Simulation summary

Q: What does r2SCAN give for Rb₃TeO₃F₃ [R3, No. 146]?
A: The distance to the convex hull is 0.0 meV atom⁻¹, the atomization energy per atom is 3.70 eV/atom, the crystallographic density Dx is 4.26 g cm⁻³ and the SOC-corrected formation energy is -2.127 eV/atom.

Q: What does r2SCAN+rVV10 give for Cs₃La₂DyS₆ [C2/m, No. 12] (remark: 4f levels left out)?
A: The distance to the convex hull is 9 meV atom⁻¹ and the crystallographic density Dx is 4.60 g cm⁻³.

In experiments on (NH4)2CuCl4·2H2O (P42/mnm), the density is 1.98 g/cm³ (tetragonal).
Task: estimate the r2SCAN+rVV10 result for (NH₄)₂CuCl₄·2H₂O [P4₂/mnm, No. 136].
Answer: distance to the convex hull 6 meV atom⁻¹, atomization energy per atom 3.33 eV/atom and crystallographic density Dx 2.13 g cm⁻³

Q: What does r2SCAN+rVV10 give for K₄BiF [Cmcm, No. 63]?
A: The distance to the convex hull is 11 meV atom⁻¹, the atomization energy per atom is 2.50 eV/atom, the crystallographic density Dx is 3.21 g cm⁻³ and the SOC-corrected formation energy is -1.307 eV/atom.